First-principles data

When CoNiSi$_{4}$ in P4/mmm is calculated with GGA-PBE, the volume of the unit cell is 77.98 Å³ and the number of formula units Z is 1.
When MgCoGe in P4/nmm is calculated with HSE06, the volume of the unit cell (Z = 2) is 90.94 Å³.
We ran GGA-PBEsol on Ru$_{2}$O$_{5}$ in C2/m and found that its volume of the unit cell is 175.9 Å³ and its number of formula units Z is 2.
When Mg$_{2}$TiO$_{4}$ in C2/m is calculated with SevenNet-0 (machine-learned potential), the volume of the unit cell is 167.2 Å³ and the number of atoms in the cell is 14.
We ran r²SCAN on ordered Mg$_{0.75}$Hg$_{0.25}$S in Pmn2$_{1}$ and found that its volume of the unit cell (16 atoms) is 375.4 Å³.
We ran HSE06 on CuPt$_{3}$Cd$_{8}$ in Pm$\bar{3}$m and found that its volume of the unit cell is 260.7 Å³, its number of formula units Z is 1 and its volume per atom is 21.73 Å³.
When SrCu$_{4}$Sn$_{2}$ in I4/mcm is calculated with GGA-PBEsol, the volume of the unit cell (28 atoms) is 505.6 Å³.
We ran r²SCAN+U on CaFeF6 in P-1 and found that its volume of the unit cell is 111.1 Å³, its number of formula units Z is 1 and its volume per atom is 13.89 Å³.
When AuAlSTe in R3m is calculated with GGA-PBE, the volume of the unit cell (hexagonal axes) is 325.5 Å³ and the number of formula units Z is 3.
When WCu$_{3}$ in I4/mmm is calculated with EAM (force field), the volume of the unit cell is 106.5 Å³ and the number of formula units Z is 2.
We ran PET-OMAD-S (machine-learned potential) on PbTiSe3 in P4mm (remark: doubtful: it relaxed to a cell whose proportions differ from the given one's by over 8%) and found that its volume of the unit cell (Z = 1) is 131.1 Å³.
When BiSbSe$_{3}$ in Cc is calculated with MACE-MPA-0 (machine-learned potential) (remark: doubtful: it relaxed to a cell whose proportions differ from the given one's by over 8%), the volume of the unit cell is 623.7 Å³ and the number of atoms in the cell is 20.
We ran HSE03 on Sr$_{2}$CuPdAl$_{6}$ in Amm2 and found that its volume of the unit cell is 414.3 Å³, its number of formula units Z is 2 and its volume per atom is 20.71 Å³.
We ran vdW-DF3-opt2 on TiW$_{2}$Cu in P4mm and found that its volume of the unit cell is 59.35 Å³, its number of atoms in the cell is 4 and its volume per atom is 14.84 Å³.
We ran HSE06 on BaMn$_{2}$Pb$_{2}$ in Fmmm and found that its volume of the unit cell is 589.1 Å³ and its number of formula units Z is 4.
When Ba$_{2}$Al$_{2}$Bi$_{3}$ in C2/m is calculated with r²SCAN+rVV10, the volume of the unit cell (28 atoms) is 978.3 Å³.
We ran r²SCAN on Fe$_{4}$Ir$_{5}$Ga in P4/mmm and found that its volume of the unit cell (Z = 1) is 134.8 Å³.
We ran r²SCAN+rVV10 on Zr$_{2}$Te$_{3}$F$_{2}$ in P$\bar{1}$ and found that its volume of the unit cell (Z = 8) is 1429 Å³.
We ran GGA-PBEsol on Ag$_{3}$In$_{2}$CoO$_{6}$ in C2/m and found that its volume of the unit cell is 316.5 Å³ and its number of formula units Z is 2.
We ran r²SCAN on CoPd$_{3}$Ge$_{2}$ in Amm2 and found that its volume of the unit cell (Z = 2) is 179.4 Å³.
When In$_{4}$AlP$_{5}$ in Imm2 is calculated with GGA-PBE, the volume of the unit cell is 501.7 Å³, the number of formula units Z is 2 and the volume per atom is 25.08 Å³.
When Rb$_{2}$AgCl$_{7}$ in C2/m is calculated with GGA-PBEsol, the volume of the unit cell (Z = 2) is 585.0 Å³.
When Li3Ga7N8 in Pmc21 is calculated with r²SCAN, the volume of the unit cell is 391.7 Å³ and the number of atoms in the cell is 36.
When Al2Se3 in C2/c is calculated with PET-OMat-S (machine-learned potential), the volume of the unit cell is 436.0 Å³, the number of atoms in the cell is 20 and the volume per atom is 21.80 Å³.